compound	symmetry	method	states at the Fermi level [per eV per atom]
Mn2Al3	P-1	r2SCAN	0.42